First-principles data

With r2SCAN+rVV10, we obtain for Np<sub>2</sub>CsS<sub>5</sub> in Immm, no. 71 a conventional cell volume of 408.6 Å³ and a number of formula units Z of 2.